{"formula": "SrMg₂Pt", "sg": "#63", "xc": "PBEsol", "elastic Debye temperature [K]": 235.6}
{"formula": "SrPdCoAl₅", "sg": "#44", "xc": "PBEsol", "elastic Debye temperature [K]": 395.6}